Calculated properties

r2SCAN predicts that orthorhombic CuGa₄ (space group Cmmm) has an elastic constant (C11) of 130 GPa, an elastic constant (C12) of 57.6 GPa, an elastic constant (C13) of 57.3 GPa, an elastic constant (C22) of 120 GPa, an elastic constant (C23) of 50.4 GPa and an elastic constant (C33) of 120 GPa.
r2SCAN+rVV10 with HSE06 band edges gives a bismuth vacancy defect in rhombohedral Bi₂GeTe₄ (space group R-3m) (remark: further charges may be stable) a zero phonon line (electron capture at charge +3) of 0.60 eV, a relaxation energy (electron capture at charge +3) of 0.37 eV, a mean phonon energy (electron capture at charge +3) of 13 meV, a lower bound on the Huang Rhys factor (electron capture at charge +3) of 29.4 and a classical barrier to nonradiative capture (electron capture at charge +3) of 0.04 eV.
r2SCAN + spin-orbit coupling predicts that positive charge carriers (holes) in monoclinic Sr₂ZnSbN (space group P2₁/m) (remark: The undoped crystal's own electrons and holes change the coefficient by 10 μV/K or more up to 10¹⁹ per cm³ at 900 K, and the second set's often at heavier doping and lower temperature too. Those values hang on the gap, and on giving electrons and holes the same relaxation time. r2SCAN usually makes a gap too narrow. HSE06 gives these bands a gap of 1.00 eV) has a Seebeck coefficient at 900 K (doping 1e+18 per cm³) of 310 μV/K, a Seebeck coefficient at 900 K (doping 1e+19 per cm³) of 351 μV/K, a Seebeck coefficient at 900 K (doping 1e+20 per cm³) of 184 μV/K and a Seebeck coefficient at 900 K (doping 1e+21 per cm³) of 52 μV/K.
r2SCAN gives monoclinic Ba₂Sb₂S₅ (space group P2₁/c) a hole mass (harmonic mean over directions) of 0.867 m_e.
r2SCAN+rVV10 with HSE06 band edges gives F-43m CdS(111)B on R-3m RbLaS2(0001), fit 3 a valence offset (film less substrate) of 0.415 eV and a conduction offset (film less substrate) of -0.902 eV.
r2SCAN predicts that alpha-LuAlB₄ has a quadrupole coupling size (Al) of 2.63 MHz and a highest NQR line (Al) of 0.788 MHz.
HSE06 gives C2H4N4O3S (space group P21/c) a theoretical least direct gap of 4.38 eV and a theoretical band gap with spin-orbit coupling of 4.38 eV.
PBEsol+DMFT predicts that VPtS3Se (space group Pm) (on the lattice of SnPtS3Se) has a largest lasting moment of a d shell in the paramagnet of 1.213 μB, a largest instantaneous moment of a d shell of 2.022 μB and a mass enhancement of the quasiparticles of 2.209.
r2SCAN+rVV10 gives non-crystalline zirconium tantalum oxide (Zr₀.₈₁Ta₀.₁₉O₂.₀₉₅) (remark: a learned potential made the glass) a density of 6.18 g/cm³.
r2SCAN+rVV10 predicts that La6Si2BiTe3 (space group C2/m) has a nearest neighbours (La–Si) of 3.04 Å, a nearest neighbours (La–Bi) of 3.22 Å and a nearest neighbours (La–Te) of 3.23 Å.
HSE06 gives indium replacing aluminum in non-crystalline AlO (atomic ratio Al:O = 40:60) (mean value for the sites sampled) (remark: this method failed its lab check; a learned potential made the glass) an effective correlation energy U (charge -1) of -1.16 eV.
r2SCAN+rVV10 with HSE06 band edges predicts that an InN (11-20)/RuP₂ (101) junction has a valence offset (film less substrate) of -1.15 eV and a conduction offset (film less substrate) of -1.51 eV.
r2SCAN gives cubic Rb₂Sn₂O₃ (space group I2₁3) a net magnetic moment of 0.00 μB per atom.
r2SCAN and r2SCAN+rVV10 predicts that tetragonal LiReO₂F₄ (space group P-42₁m) (remark: signs depend on the cell's orientation) has an electrons' part of the Pockels coefficient (r41) of 0.01 pm/V and an electrons' part of the Pockels coefficient (r63) of 0.01 pm/V.
HSE06 gives cubic Ba₂SrSeO₆ (space group Fm-3m) a formation energy of -2.18 eV per atom.
r2SCAN gives Zr4VFe5 (space group P4/mmm) a mean Bader basin volume (Zr) of 14.5 Å³, a mean Bader basin volume (V) of 12.2 Å³ and a mean Bader basin volume (Fe) of 17.6 Å³.
r2SCAN predicts that krieselite (Al₂GeO₄F₂) (T = 600 K) has a frequency below which heat is carried (50%) of 97 cm-1 and a frequency below which heat is carried (90%) of 265 cm-1.
r2SCAN with HSE06 band edges predicts that PtIn₂ deposited on ZnO (0001) (remark: this method failed its lab check) has an electron barrier of -0.47 eV and a hole barrier of 2.97 eV.
MACE-MPA-0 (machine-learned potential) gives La6Al2O (space group Fm-3m) a bulk modulus of 47 GPa.
r2SCAN predicts that the (11-20) hexagonal ScPd₂Zn₃ surface (space group P6/mmm) (terminated by ScPd₂Zn over 2 Zn and, on the other side, terminated by 2 Zn over ScPd₂Zn) has a mean surface energy of 1.31 J/m² and a mean tensile surface stress averaged over directions of 1.6 N/m.
r2SCAN+rVV10 with HSE06 band edges predicts that a barium vacancy defect in tetragonal BaPdTe (space group I4₁md) (under the most favorable growth conditions for the defect) (remark: further charges may be stable) has a formation energy with Fermi level in mid gap of 1.09 eV.
r2SCAN+rVV10 gives rhombohedral boron monoselenide (space group R3m) an electron density of states mass of 1.7 m_e, an effective density of conduction states at 300 K of 5.6e+19 per cm³, a distance to the next conduction band of 0.84 eV, a hole mass of 0.60 m_e, a hole density of states mass of 1.0 m_e and an effective density of valence states at 300 K of 2.6e+19 per cm³.
G0W0@r2SCAN, plus r2SCAN's shift by spin-orbit coupling predicts that α-GeSe (space group Pnma) (on the r2SCAN+rVV10 structure) has a theoretical band gap of 1.51 eV. When GeSe (Pnma) is measured, the band gap is 1.1 eV (orthorhombic, indirect).
HSE06 gives the (010) monoclinic chromium metaphosphate surface (space group P2₁/c) (terminated by O over PO, from the bulk band edges) a surface ionization energy of 9.55 eV.
PET-OMat-S (machine-learned potential) gives the (10-10) trigonal Au₃Bi₅Sb surface (space group P31m) (11.7 Å slab) a surface energy of 0.38 J/m².
PET-OMAD-S+D3(BJ) (machine-learned potential) gives monoclinic Ga₂Al₂As₃Sb (space group C2) (ε_biax = -2% in the (001) plane) a lowest optical phonon at the zone centre (negative if imaginary) of 60.85 cm⁻¹.
r2SCAN with HSE06 band edges gives the magnesium self-interstitial in kotoite (magnesium orthoborate) (under the most favorable growth conditions for the defect) (remark: further charges may be stable) a formation energy with Fermi level in mid gap of 1.72 eV.
PBEsol gives triclinic Cu₂InAlTe₂Se₂ (space group P1) a lowest optical phonon at the zone centre (negative if imaginary) of 55.49 cm⁻¹.
PBE0 gives a defect pair of fluorine replacing oxygen and a hafnium vacancy defect in HZO (space group Pc) (alloy in an ordered configuration) (remark: the host may rearrange around F_O–v_Hf(0); F_O–v_Hf can rearrange into a lower defect) a transition level above valence band (0/-3) of 2.09 eV.
r2SCAN predicts that orthorhombic La₅IrGe₂N (space group Cmc2₁) has a formation energy of -1.02 eV per atom.
r2SCAN gives tetragonal NiPt₅Ag₂ (space group I4/mmm) a mean Bader basin volume (Ni) of 9.8 Å³, a mean Bader basin volume (Pt) of 16.6 Å³ and a mean Bader basin volume (Ag) of 14.7 Å³.
r2SCAN + spin-orbit coupling gives n-type conduction in orthorhombic In₄SeS₅ (space group Pmmn) (remark: The undoped crystal's own electrons and holes change the coefficient by 10 μV/K or more up to 10¹⁸ per cm³ at 900 K, and the second set's often at heavier doping and lower temperature too. Those values hang on the gap, and on giving electrons and holes the same relaxation time. r2SCAN usually makes a gap too narrow. HSE06 gives these bands a gap of 1.27 eV) a Seebeck coefficient at 600 K (doping 1e+18 per cm³) of -340 μV/K, a Seebeck coefficient at 600 K (doping 1e+19 per cm³) of -160 μV/K and a Seebeck coefficient at 600 K (doping 1e+20 per cm³) of -52 μV/K.